Crystal  Symmetry  Theory  Result
orthorhombic In₃NiCa₂  Pmm2  r2SCAN  mean atoms-in-molecules (AIM) charge on Ca 1.36 e; mean atoms-in-molecules (AIM) charge on Ni -0.78 e; mean atoms-in-molecules (AIM) charge on In -0.64 e
monoclinic LaRb₃P₂S₈  P2₁  r2SCAN+rVV10  mean atoms-in-molecules (AIM) charge on Rb 0.84 e; mean atoms-in-molecules (AIM) charge on La 1.95 e; mean atoms-in-molecules (AIM) charge on P 1.63 e; mean atoms-in-molecules (AIM) charge on S -0.97 e